Calculated properties

Formula  Symmetry  Functional  Result  expt.
LiMgAlH6  P321  r²SCAN  shear modulus 35.0 GPa; Young's modulus 84.3 GPa; Poisson ratio 0.20; density 1.35 g/cm³; hydrostatic bulk modulus 47.4 GPa; universal anisotropy index 0.06  -
SrCaCu2Sb2  P-3m1  r²SCAN  shear modulus 38.8 GPa; Young's modulus 94.5 GPa; Poisson ratio 0.22; density 5.59 g/cm³; hydrostatic bulk modulus 52.3 GPa; universal anisotropy index 0.49  -
Li2RhO3  C2/m  r²SCAN  shear modulus 52 GPa; Young's modulus 136 GPa  -
La4Sb2N2Se  C2/m  r2SCAN+rVV10  shear modulus 23.7 GPa; Young's modulus 59.6 GPa; Poisson ratio 0.26; density 5.73 g/cm³; hydrostatic bulk modulus 35.5 GPa; universal anisotropy index 2.1  -
Sr3Al  P4/mmm  r²SCAN  shear modulus 11.7 GPa; Young's modulus 28.9 GPa; Poisson ratio 0.23; density 2.79 g/cm³; hydrostatic bulk modulus 18.0 GPa; universal anisotropy index 0.44  -
Ti3Ir2Cu  Cmmm  r²SCAN  shear modulus 74.6 GPa; Young's modulus 200 GPa; Poisson ratio 0.34; density 11.2 g/cm³; hydrostatic bulk modulus 210 GPa; universal anisotropy index 1.4  -
SrMnSnS4  Fdd2  r2SCAN+rVV10  shear modulus 20 GPa; Young's modulus 52 GPa  -
Ba3Cu2  P-3m1  r²SCAN  shear modulus 9.9 GPa; Young's modulus 25.4 GPa; Poisson ratio 0.28; density 4.93 g/cm³; hydrostatic bulk modulus 19.2 GPa; universal anisotropy index 1.7  -
Ca3Ga3SbSi2O14  P321  r²SCAN  shear modulus 40.1 GPa; Young's modulus 108 GPa; Poisson ratio 0.34; density 4.28 g/cm³; hydrostatic bulk modulus 114 GPa; universal anisotropy index 0.37  -
Fe2IrSi  F-43m  r²SCAN  shear modulus 71 GPa  -
Na6Be8O11  P-1  r²SCAN  shear modulus 39 GPa; Young's modulus 99 GPa  -
Cs2V5O13  I4mm  r2SCAN+U+rVV10  shear modulus 20 GPa; Young's modulus 47 GPa  -
PbHf6O13  P-1  r²SCAN  shear modulus 75 GPa; Young's modulus 195 GPa  -
InRuO4  I4_1md  r²SCAN  shear modulus 58 GPa; Young's modulus 159 GPa  -
LaFe3  R-3m  r²SCAN  shear modulus 34.5 GPa; Young's modulus 90.9 GPa; Poisson ratio 0.32; density 7.54 g/cm³; hydrostatic bulk modulus 81.8 GPa; universal anisotropy index 0.42  -
ScPt7P2  I4/mmm  r²SCAN  shear modulus 64.3 GPa; Young's modulus 176 GPa; Poisson ratio 0.37; density 15.7 g/cm³; hydrostatic bulk modulus 219 GPa; universal anisotropy index 0.58  -
CaNb2O4  Pbcm  r²SCAN  shear modulus 74 GPa; Young's modulus 193 GPa  -
Mn2PtTe6  P-31m  r2SCAN+rVV10  shear modulus 18.3 GPa; Young's modulus 47.2 GPa; Poisson ratio 0.29; density 7.56 g/cm³; hydrostatic bulk modulus 34.4 GPa; universal anisotropy index 1.9  -
Rh2Bi3  P6_3/mmc  r²SCAN  shear modulus 22 GPa; Young's modulus 61 GPa  -
WAlB  Cmcm  r²SCAN  shear modulus 161 GPa; Young's modulus 395 GPa; Poisson ratio 0.23; density 10.6 g/cm³; hydrostatic bulk modulus 244 GPa; universal anisotropy index 0.39  -
Ni3Ir3Ga2  Pmmm  r²SCAN  shear modulus 76.2 GPa; Young's modulus 207 GPa; Poisson ratio 0.36; density 14.5 g/cm³; hydrostatic bulk modulus 241 GPa; universal anisotropy index 5.7  -
Mg3Cu2H  I4/mmm  r²SCAN  shear modulus 30 GPa; Young's modulus 78 GPa  -
Sc3P2  Pnma  PBEsol  shear modulus 59 GPa; Young's modulus 150 GPa  -
LaPdP  P6_3/mmc  r²SCAN  shear modulus 47.8 GPa; Young's modulus 125 GPa; Poisson ratio 0.31; density 7.24 g/cm³; hydrostatic bulk modulus 107 GPa; universal anisotropy index 0.14  -
Fe3SnGe2  P6/mmm  r²SCAN  shear modulus 59.9 GPa; Young's modulus 153 GPa; Poisson ratio 0.28; density 7.62 g/cm³; hydrostatic bulk modulus 116 GPa; universal anisotropy index 0.59  -
Y4Bi3Te  I4/mmm  r2SCAN+rVV10  shear modulus 38 GPa; Young's modulus 96 GPa  -
FeB-type TiB  -  r²SCAN  shear modulus 202 GPa; Young's modulus 462 GPa; Poisson ratio 0.14; density 4.60 g/cm³; hydrostatic bulk modulus 215 GPa; universal anisotropy index 0.10  Young's modulus 467 GPa (whisker), density 4.56 g/cm³ (orthorhombic, theoretical density)
Al2HfO5  Cmcm  r²SCAN  shear modulus 85 GPa; Young's modulus 220 GPa  -
Ba3ZnNb2O9  P-3m1  r²SCAN  shear modulus 71.8 GPa; Young's modulus 185 GPa; Poisson ratio 0.29; density 6.50 g/cm³; hydrostatic bulk modulus 148 GPa; universal anisotropy index 0.57  density 6.511 g/cm³ (1:2 ordered hexagonal perovskite, theoretical density from lattice parameters)
Sc2SnC MAX phase  -  r²SCAN  shear modulus 69 GPa; Young's modulus 168 GPa  -
YAgGa2Al  I-4m2  r²SCAN  shear modulus 55.9 GPa; Young's modulus 139 GPa; Poisson ratio 0.24; density 6.37 g/cm³; hydrostatic bulk modulus 90.4 GPa; universal anisotropy index 0.08  -
ZnCo3Fe8O16  P-4m2  r2SCAN+U  shear modulus 72.6 GPa; Young's modulus 192 GPa; Poisson ratio 0.33; density 5.20 g/cm³; hydrostatic bulk modulus 184 GPa; universal anisotropy index 0.52  -